Q: What does r2SCAN meta-GGA give for SrPt2GaGe (P4/nmm)?
A: The electron occupation of the 4s subshell per germanium atom is 1.5, the Ge 4s-band center vs. E_F (occupied states) is -9.22 eV, the electron occupation of the 4p subshell per germanium atom is 3.0 and the Ge 4p-band center vs. E_F (occupied states) is -3.89 eV.

Task: estimate the r2SCAN+U result for Cs3Co(NO2)6 (Fm-3).
Answer: electron occupation of the 5p subshell per cesium atom 6.0, barycentre of the filled part of the Cs 5p band referenced to the valence band edge E_v -6.10 eV, electron occupation of the 3d subshell per cobalt atom 7.5, barycentre of the filled part of the Co 3d band referenced to the valence band edge E_v -1.86 eV, electron occupation of the 2p subshell per nitrogen atom 2.5 and barycentre of the filled part of the N 2p band referenced to the valence band edge E_v -7.02 eV

Q: What does r2SCAN meta-GGA give for SrLaPt2 (P4/mmm)?
A: The electron occupation of the 5d subshell per lanthanum atom is 2.2, the La 5d-band center vs. E_F (occupied states) is -3.16 eV, the electron occupation of the 4f subshell per lanthanum atom is 0.2, the La 4f-band center vs. E_F (occupied states) is -2.72 eV, the electron occupation of the 5d subshell per platinum atom is 9.2 and the Pt 5d-band center vs. E_F (occupied states) is -2.99 eV.

Task: estimate the r2SCAN meta-GGA result for ScRh2Sn (P4/mmm).
Answer: electron occupation of the 3d subshell per scandium atom 1.8, Sc 3d-band center vs. E_F (occupied states) -3.21 eV, electron occupation of the 4d subshell per rhodium atom 8.5, Rh 4d-band center vs. E_F (occupied states) -3.08 eV, electron occupation of the 5s subshell per tin atom 1.3 and Sn 5s-band center vs. E_F (occupied states) -8.87 eV

Q: What does r2SCAN+rVV10 give for C28H30N4NiO8 (P-1)?
A: The electron occupation of the 2p subshell per nitrogen atom is 3.7, the barycentre of the filled part of the N 2p band referenced to the valence band edge E_v is -5.63 eV, the electron occupation of the 1s subshell per hydrogen atom is 0.6, the barycentre of the filled part of the H 1s band referenced to the valence band edge E_v is -6.46 eV, the electron occupation of the 3d subshell per nickel atom is 8.3 and the barycentre of the filled part of the Ni 3d band referenced to the valence band edge E_v is -1.46 eV.

Q: What does r2SCAN meta-GGA give for LiCa2CuH6 (Fm-3m)?
A: The electron occupation of the 3d subshell per copper atom is 9.8, the barycentre of the filled part of the Cu 3d band referenced to the valence band edge E_v is -3.90 eV, the electron occupation of the 1s subshell per hydrogen atom is 1.6 and the barycentre of the filled part of the H 1s band referenced to the valence band edge E_v is -5.61 eV.

Task: estimate the r2SCAN meta-GGA result for TlIn5S8 (Cm).
Answer: electron occupation of the 6s subshell per thallium atom 1.9, barycentre of the filled part of the Tl 6s band referenced to the valence band edge E_v -3.96 eV, electron occupation of the 6p subshell per thallium atom 0.8, electron occupation of the 5s subshell per indium atom 0.9, barycentre of the filled part of the In 5s band referenced to the valence band edge E_v -5.60 eV and electron occupation of the 5p subshell per indium atom 1.5

Q: What does r2SCAN meta-GGA give for TbPd2Si (Pnma)?
A: The electron occupation of the 5d subshell per terbium atom is 2.1, the Tb 5d-band center vs. E_F (occupied states) is -2.94 eV, the electron occupation of the 4d subshell per palladium atom is 9.3, the Pd 4d-band center vs. E_F (occupied states) is -3.75 eV, the electron occupation of the 3p subshell per silicon atom is 3.0 and the Si 3p-band center vs. E_F (occupied states) is -3.59 eV.

Q: What does r2SCAN meta-GGA give for Sc2Ni7 (P63/mmc)?
A: The electron occupation of the 3d subshell per scandium atom is 1.9, the Sc 3d-band center vs. E_F (occupied states) is -2.48 eV, the electron occupation of the 3d subshell per nickel atom is 8.9 and the Ni 3d-band center vs. E_F (occupied states) is -2.11 eV.

Q: What does r2SCAN meta-GGA give for ScZn2Al (Cmcm)?
A: The electron occupation of the 3d subshell per scandium atom is 2.3, the Sc 3d-band center vs. E_F (occupied states) is -1.80 eV, the electron occupation of the 3d subshell per zinc atom is 9.9, the Zn 3d-band center vs. E_F (occupied states) is -7.62 eV, the electron occupation of the 3p subshell per aluminum atom is 3.0 and the Al 3p-band center vs. E_F (occupied states) is -3.21 eV.

Q: What does r2SCAN+rVV10 give for C12H18FeO6Sn (P-1)?
A: The electron occupation of the 1s subshell per hydrogen atom is 0.6, the barycentre of the filled part of the H 1s band referenced to the valence band edge E_v is -4.49 eV, the electron occupation of the 2p subshell per carbon atom is 2.7, the barycentre of the filled part of the C 2p band referenced to the valence band edge E_v is -4.89 eV, the electron occupation of the 2p subshell per oxygen atom is 4.5 and the barycentre of the filled part of the O 2p band referenced to the valence band edge E_v is -5.29 eV.

Task: estimate the r2SCAN meta-GGA result for Y2ScAu3 (P4/mmm).
Answer: electron occupation of the 4d subshell per yttrium atom 2.2, Y 4d-band center vs. E_F (occupied states) -2.65 eV, electron occupation of the 3d subshell per scandium atom 1.8, Sc 3d-band center vs. E_F (occupied states) -2.40 eV, electron occupation of the 5d subshell per gold atom 9.6 and Au 5d-band center vs. E_F (occupied states) -5.11 eV

Q: What does r2SCAN meta-GGA give for LuY3S4 (C2/m)?
A: The electron occupation of the 5d subshell per lutetium atom is 2.2, the electron occupation of the 4f subshell per lutetium atom is 14, the Lu 4f-band center vs. E_F (occupied states) is -6.30 eV, the electron occupation of the 4d subshell per yttrium atom is 2.2, the electron occupation of the 3p subshell per sulfur atom is 4.6 and the S 3p-band center vs. E_F (occupied states) is -5.71 eV.

Q: What does r2SCAN meta-GGA give for BaRh2Ga9 (P6/mmm)?
A: The electron occupation of the 4p subshell per gallium atom is 2.1 and the Ga 4p-band center vs. E_F (occupied states) is -3.80 eV.

Q: What does r2SCAN meta-GGA give for Ca2LaRuO6 (P21/c)?
A: The electron occupation of the 2p subshell per oxygen atom is 5.0 and the barycentre of the filled part of the O 2p band referenced to the valence band edge E_v is -2.34 eV.

Task: estimate the r2SCAN meta-GGA result for Y3GaAl3 (Imm2).
Answer: electron occupation of the 3p subshell per aluminum atom 2.3 and Al 3p-band center vs. E_F (occupied states) -2.33 eV

Task: estimate the r2SCAN meta-GGA result for Sr2Rh2As2N (C2/m).
Answer: electron occupation of the 4d subshell per rhodium atom 8.2, Rh 4d-band center vs. E_F (occupied states) -3.37 eV, electron occupation of the 4s subshell per arsenic atom 1.7, As 4s-band center vs. E_F (occupied states) -11.76 eV, electron occupation of the 4p subshell per arsenic atom 3.9 and As 4p-band center vs. E_F (occupied states) -3.74 eV

Q: What does r2SCAN meta-GGA give for Ca3PtAl3Sn2 (P-62m)?
A: The electron occupation of the 5p subshell per tin atom is 3.6 and the Sn 5p-band center vs. E_F (occupied states) is -1.87 eV.

Q: What does r2SCAN+rVV10 give for C31H16BF13N2 (P1)?
A: The electron occupation of the 2p subshell per nitrogen atom is 3.5, the barycentre of the filled part of the N 2p band referenced to the valence band edge E_v is -5.55 eV, the electron occupation of the 2p subshell per fluorine atom is 5.1 and the barycentre of the filled part of the F 2p band referenced to the valence band edge E_v is -6.39 eV.

Task: estimate the r2SCAN meta-GGA result for ordered BaAg2Sn1.5Ge0.5 (P-4m2).
Answer: electron occupation of the 5p subshell per tin atom 3.3, Sn 5p-band center vs. E_F (occupied states) -2.13 eV, electron occupation of the 4s subshell per germanium atom 1.8, Ge 4s-band center vs. E_F (occupied states) -7.95 eV, electron occupation of the 4p subshell per germanium atom 3.1 and Ge 4p-band center vs. E_F (occupied states) -2.34 eV

Task: estimate the r2SCAN meta-GGA result for Ba7In3N2 (Cmmm).
Answer: electron occupation of the 5p subshell per barium atom 6.0, Ba 5p-band center vs. E_F (occupied states) -13.78 eV, electron occupation of the 5s subshell per indium atom 1.6, In 5s-band center vs. E_F (occupied states) -4.83 eV, electron occupation of the 5p subshell per indium atom 2.8 and In 5p-band center vs. E_F (occupied states) -0.79 eV

Task: estimate the r2SCAN meta-GGA result for Na2Ba3Pd (Cmmm).
Answer: electron occupation of the 5p subshell per barium atom 6.0, Ba 5p-band center vs. E_F (occupied states) -14.50 eV, electron occupation of the 4d subshell per palladium atom 9.7 and Pd 4d-band center vs. E_F (occupied states) -2.96 eV

Task: estimate the r2SCAN meta-GGA result for Sc5Zr4N10 (C2/m).
Answer: electron occupation of the 3d subshell per scandium atom 1.4, Sc 3d-band center vs. E_F (occupied states) -3.63 eV, electron occupation of the 4d subshell per zirconium atom 2.1, Zr 4d-band center vs. E_F (occupied states) -4.09 eV, electron occupation of the 2p subshell per nitrogen atom 4.2 and N 2p-band center vs. E_F (occupied states) -3.69 eV

Task: estimate the r2SCAN meta-GGA result for Sr2PdRhO6 (C2/m).
Answer: electron occupation of the 4d subshell per palladium atom 8.4, Pd 4d-band center vs. E_F (occupied states) -2.68 eV, electron occupation of the 4d subshell per rhodium atom 6.6, Rh 4d-band center vs. E_F (occupied states) -4.72 eV, electron occupation of the 2p subshell per oxygen atom 5.0 and O 2p-band center vs. E_F (occupied states) -3.01 eV

Q: What does r2SCAN+rVV10 give for K2HgSnTe2Se2 (Fmm2)?
A: The electron occupation of the 5p subshell per tin atom is 2.2, the electron occupation of the 5s subshell per tellurium atom is 1.8, the barycentre of the filled part of the Te 5s band referenced to the valence band edge E_v is -10.34 eV, the electron occupation of the 5p subshell per tellurium atom is 4.7, the barycentre of the filled part of the Te 5p band referenced to the valence band edge E_v is -1.57 eV and the electron occupation of the 4p subshell per selenium atom is 4.8.

Q: What does r2SCAN+rVV10 give for PbTcO4I (C2/m)?
A: The electron occupation of the 2p subshell per oxygen atom is 4.7, the barycentre of the filled part of the O 2p band referenced to the valence band edge E_v is -4.07 eV, the electron occupation of the 5p subshell per iodine atom is 5.3 and the barycentre of the filled part of the I 5p band referenced to the valence band edge E_v is -1.23 eV.

Q: What does r2SCAN meta-GGA give for Li2AlF5 (Cmcm)?
A: The electron occupation of the 3p subshell per aluminum atom is 0.5, the barycentre of the filled part of the Al 3p band referenced to the valence band edge E_v is -3.14 eV, the electron occupation of the 2p subshell per fluorine atom is 5.7 and the barycentre of the filled part of the F 2p band referenced to the valence band edge E_v is -1.64 eV.

Task: estimate the r2SCAN meta-GGA result for Gd2CoSn4 (Amm2).
Answer: electron occupation of the 5d subshell per gadolinium atom 2.3, Gd 5d-band center vs. E_F (occupied states) -2.27 eV, electron occupation of the 4f subshell per gadolinium atom 7.1, Gd 4f-band center vs. E_F (occupied states) -5.69 eV, electron occupation of the 3d subshell per cobalt atom 8.0 and Co 3d-band center vs. E_F (occupied states) -1.77 eV

Q: What does r2SCAN meta-GGA give for Sr3Pd2Sn7 (Cmmm)?
A: The electron occupation of the 4d subshell per palladium atom is 9.4, the Pd 4d-band center vs. E_F (occupied states) is -3.46 eV, the electron occupation of the 5s subshell per tin atom is 1.6, the Sn 5s-band center vs. E_F (occupied states) is -7.17 eV, the electron occupation of the 5p subshell per tin atom is 2.9 and the Sn 5p-band center vs. E_F (occupied states) is -2.53 eV.

Task: estimate the r2SCAN meta-GGA result for TbRuB2 (Pnma).
Answer: electron occupation of the 5d subshell per terbium atom 2.1, Tb 5d-band center vs. E_F (occupied states) -2.83 eV, electron occupation of the 4d subshell per ruthenium atom 7.1, Ru 4d-band center vs. E_F (occupied states) -2.75 eV, electron occupation of the 2p subshell per boron atom 2.4 and B 2p-band center vs. E_F (occupied states) -3.88 eV

Task: estimate the r2SCAN+U result for Y2MnCrO6 (P21/c).
Answer: electron occupation of the 4d subshell per yttrium atom 1.2, barycentre of the filled part of the Y 4d band referenced to the valence band edge E_v -4.11 eV, electron occupation of the 3d subshell per manganese atom 4.9, barycentre of the filled part of the Mn 3d band referenced to the valence band edge E_v -4.09 eV, electron occupation of the 3d subshell per chromium atom 4.1 and barycentre of the filled part of the Cr 3d band referenced to the valence band edge E_v -2.62 eV

Task: estimate the r2SCAN+U+rVV10 result for Fe2TcCl8 (C2/m).
Answer: electron occupation of the 3d subshell per iron atom 6.2, barycentre of the filled part of the Fe 3d band referenced to the valence band edge E_v -3.75 eV, electron occupation of the 4d subshell per technetium atom 5.2, barycentre of the filled part of the Tc 4d band referenced to the valence band edge E_v -3.51 eV, electron occupation of the 3p subshell per chlorine atom 5.4 and barycentre of the filled part of the Cl 3p band referenced to the valence band edge E_v -2.82 eV